First-principles data

Ga5P2As2Sb (space group I-4m2, tetragonal) by LDA (remark: doubtful: it includes the strain energy of another functional's geometry) => enthalpy of formation -0.27 eV per atom
Al4NiBa (space group Pmma, orthorhombic) by r²SCAN => enthalpy of formation -0.41 eV per atom